DFT-PBE gives rock-salt SnSe [Fm-3m, no. 225] a unit-cell volume of 221.2 Å³ and a number of formula units Z of 4.